Computed values

At the r²SCAN+rVV10 level, Ac6CdSi2S14 (P3) shows a ΔE_hull of 0.0 meV/atom, an atomization energy per atom of 5.37 eV per atom, a density of 5.66 g cm⁻³ and a ΔHf (incl. SOC) of -2.019 eV per atom.